First-principles data

compound & symmetry & theory & result \\
\hline
PbSb2Se2S2 & R-3m & r²SCAN+rVV10 & unit cell volume (hexagonal axes, Z = 3) 549.6 Å³; volume per atom 26.17 Å³ \\
hexagonal CaPd$_{6}$Sn & P-6m2 & r2SCAN meta-GGA & unit cell volume 132.0 Å³; number of formula units Z 1 \\
L12 ScAl$_{3}$ & Pm-3m & GGA-PBE & unit cell volume (Z = 1) 69.10 Å³ \\
rhombohedral In$_{5}$N$_{2}$AsSb$_{2}$ & R3m & r2SCAN meta-GGA & unit cell volume (hexagonal axes) 754.4 Å³; number of atoms in the cell 30 \\
K3Na2Th2F13 & Amm2 & r2SCAN meta-GGA & unit cell volume (40 atoms) 613.2 Å³ \\
orthorhombic MgSn$_{2}$BiAs & Cmc2$_{1}$ & GGA-PBEsol & unit cell volume (Z = 4) 523.2 Å³ \\
rhombohedral LiICl$_{2}$ & R-3m & HSE06 hybrid DFT & unit cell volume (hexagonal axes, Z = 3) 468.3 Å³; volume per atom 39.03 Å³ \\
3C-Ag & - & PET-OMAD-S (machine-learned potential) & unit cell volume 66.40 Å³; number of atoms in the cell 4; volume per atom 16.60 Å³ \\
C54 TiSi$_{2}$ & - & optPBE-vdW & unit cell volume 346.5 Å³; number of formula units Z 8 \\
orthorhombic Tl$_{3}$VO$_{4}$ & Imm2 & GGA-PBEsol & unit cell volume 306.1 Å³; number of formula units Z 2 \\
tetragonal CdTiN$_{2}$ & I4$_{1}$/amd & GGA-PBEsol & unit cell volume 181.2 Å³; number of atoms in the cell 16 \\
triclinic PN$_{2}$H & P1 & r2SCAN meta-GGA & unit cell volume (Z = 5) 279.2 Å³; volume per atom 13.96 Å³ \\
δ-TaN & Fm-3m & revPBE & unit cell volume (Z = 4) 87.09 Å³ \\
CoCu8 & I4/mmm & HSE06 hybrid DFT & unit cell volume (18 atoms) 217.3 Å³; volume per atom 12.07 Å³ \\
monoclinic Al$_{5}$GaP$_{2}$As$_{3}$Sb & Cm & GGA-PBEsol & unit cell volume (Z = 2) 551.3 Å³ \\
MoPt2-type VPt$_{2}$ & Immm & SevenNet-l3i5 (machine-learned potential) & unit cell volume 88.55 Å³; number of formula units Z 2 \\
hexagonal TaRuN$_{2}$ & P-6 & GGA-PBEsol & unit cell volume 129.8 Å³; number of atoms in the cell 12 \\
monoclinic ordered Ba$_{0.5}$Sr$_{0.5}$PbTe$_{2}$ & P2/m & DFT-LDA & unit cell volume (8 atoms) 281.2 Å³ \\
cubic NpS & Fm-3m & OFR2 & unit cell volume (Z = 4) 165.3 Å³; volume per atom 20.66 Å³ \\
orthorhombic SrSbAs & Cmcm & PET-OMat-S (machine-learned potential) & unit cell volume 351.0 Å³; number of formula units Z 4 \\
Cu2HgSnS4 & I-42m & B1WC & unit cell volume 332.6 Å³; number of formula units Z 2 \\
VIrCuGa & F-43m & r2SCAN meta-GGA & unit cell volume 213.1 Å³; number of atoms in the cell 16 \\
tetragonal PbCdPF & P4/nmm & DFT-LDA & unit cell volume 150.2 Å³; number of formula units Z 2 \\
rhombohedral Ta$_{3}$CN$_{2}$ & R32 & DFT-LDA & unit cell volume (hexagonal axes, 18 atoms) 190.5 Å³ \\